First-principles data

Na₃Pm₂AcSe₆ (space group C2/m) | r2SCAN+rVV10 | unit cell volume: 663.8 Å³ | number of formula units Z: 2
Ga₂Al₂GeO₈ (space group C2/m) | PBEsol | unit cell volume (26 atoms): 268.6 Å³
PbSc3(BO3)4 (space group R32) | r2SCAN | unit cell volume (hexagonal axes, 60 atoms): 662.4 Å³
TiAu4Al3 (space group P4/mmm) | HSEsol | unit cell volume (8 atoms): 127.2 Å³
HoMgNi (space group Cmcm) | r2SCAN | unit cell volume: 248.4 Å³ | number of atoms in the cell: 12
In₂SnSiO₇ (space group Cm) | LDA | unit cell volume (22 atoms): 283.0 Å³ | volume per atom: 12.86 Å³
Ba₁₂PdAu₆ (space group R3̄) | r2SCAN | unit cell volume (hexagonal axes, 57 atoms): 2485 Å³ | volume per atom: 43.60 Å³
ZrPd₄Sn (space group Cmmm) | r2SCAN | unit cell volume: 201.2 Å³ | number of atoms in the cell: 12